Ca2Ni3Si2 [C2/m, monoclinic] / r2SCAN / mean Bader basin volume (Ca): 14.1 Å³ / mean Bader basin volume (Ni): 17.5 Å³ / mean Bader basin volume (Si): 18.8 Å³
Ba2AgWO6 [C2/m, monoclinic] / HSE06 / sizes of the largest moments within atomic spheres (Ag): 0.52 μB